At the HSE06 level, tetragonal FFeO₄Sr₃ (I4/mcm) shows a theoretical band gap of 4.46 eV.
According to r2SCAN, orthorhombic CaGeS₂ (Pmn2₁) has a mean Bader charge (Ca) of 1.51 e, a mean Bader charge (Ge) of 0.88 e and a mean Bader charge (S) of -1.19 e.